We ran DFT (r2SCAN) on VZrInAl (P4mm) and found that its unit cell volume is 72.10 Å³ and its number of formula units Z is 1.
We ran DFT (r2SCAN) on tetragonal tin silicide (SnSi3) (P-4m2, tetragonal) and found that its cell volume is 93.55 Å³, its number of formula units Z is 1 and its volume per atom is 23.39 Å³.
We ran DFT (LDA) on rhombohedral lead cadmium selenide (PbCdSe2) (R-3m, rhombohedral) and found that its volume of the unit cell (hexagonal axes) is 293.3 Å³ and its number of formula units Z is 3.
When rhombohedral Bi3AsTe6 (R3m, rhombohedral) is calculated with GFN1-xTB (tight binding), the unit cell volume (hexagonal axes, 30 atoms) is 860.9 Å³ and the volume per atom is 28.70 Å³.
When orthorhombic Cu-Pd-Ag compound CuPdAg4 (Pmmm, orthorhombic) is calculated with EAM (force field), the conventional cell volume is 95.33 Å³ and the number of atoms in the cell is 6.
We ran rev-vdW-DF2 on hexagonal sodium niobium sulfide (NaNbS2) (P63/mmc, hexagonal) and found that its unit cell volume (8 atoms) is 142.1 Å³.
We ran DFT (LDA) on ScInN2 (Pna21) and found that its unit cell volume is 230.7 Å³, its number of formula units Z is 4 and its volume per atom is 14.42 Å³.
When tetragonal ordered Hf0.5Ti0.5O2 (I41md, tetragonal) is calculated with DFT-PBEsol, the volume of the conventional unit cell (24 atoms) is 273.6 Å³.
We ran PET-OMat-S (machine-learned potential) on monoclinic Fe-Ni compound Fe3Ni4 (C2/m, monoclinic) and found that its unit cell volume is 156.5 Å³ and its number of formula units Z is 2.
When tetragonal CuZnCdScS4 (I-4, tetragonal) is calculated with PET-OMat-S+D3(BJ) (machine-learned potential), the volume of the unit cell is 340.0 Å³ and the number of formula units Z is 2.
We ran r2SCAN+rVV10 on cubic mercury telluride (HgTe) (Pm-3n, cubic) and found that its conventional cell volume is 524.2 Å³ and its number of formula units Z is 6.
We ran PET-OMAD-S+D3(BJ) (machine-learned potential) on triclinic AgAu3Al4S2Te6 (P1, triclinic) and found that its cell volume V is 406.3 Å³ and its number of formula units Z is 1.
When hexagonal holmium nickel boride (HoNi3B2) (P6/mmm, hexagonal) is calculated with DFT (r2SCAN) (remark: not the ground state), the unit cell volume (6 atoms) is 65.83 Å³.
When CaSnO2S (P4mm) is calculated with DFT (r2SCAN), the unit cell volume (Z = 1) is 85.84 Å³ and the volume per atom is 17.17 Å³.
We ran DFT (r2SCAN) on Mg2VN3 (Cmc21) and found that its unit cell volume (Z = 4) is 287.8 Å³ and its volume per atom is 11.99 Å³.
When rhombohedral ordered Cd0.5Hg0.5Te (R3m, rhombohedral) is calculated with Stillinger-Weber (force field), the unit cell volume (hexagonal axes, 12 atoms) is 406.1 Å³.
When tetragonal Sc-Mo compound ScMo5 (P4/mmm, tetragonal) is calculated with vdW-DF-cx, the conventional cell volume (6 atoms) is 96.50 Å³.
When monoclinic TaAsO (P21/c, monoclinic) is calculated with MACE-MPA-0 (machine-learned potential), the cell volume (12 atoms) is 190.2 Å³ and the volume per atom is 15.85 Å³.
When monoclinic lithium scandium bismuth sulfide (Li2ScBiS4) (C2/m, monoclinic) is calculated with MS2, the unit-cell volume is 313.2 Å³, the number of atoms in the cell is 16 and the volume per atom is 19.58 Å³.
We ran DFT (r2SCAN) on cubic cesium palladium fluoride (CsPd2F6) (Fd-3m, cubic) and found that its conventional cell volume (72 atoms) is 1254 Å³.
When tetragonal barium niobium copper arsenide (BaNbCuAs2) (I-4m2, tetragonal) is calculated with MACE-MPA-0 (machine-learned potential), the conventional cell volume is 228.6 Å³ and the number of atoms in the cell is 10.
When monoclinic ordered Zr0.75Ti0.25Si (Pm, monoclinic) is calculated with SevenNet-0 (machine-learned potential), the cell volume (8 atoms) is 137.1 Å³.
We ran WC on RhSi2 (Fm-3m) and found that its unit cell volume is 181.4 Å³ and its number of atoms in the cell is 12.
When PtAu5Cd (Cm) is calculated with DFT (r2SCAN), the unit-cell volume (14 atoms) is 243.9 Å³ and the volume per atom is 17.42 Å³.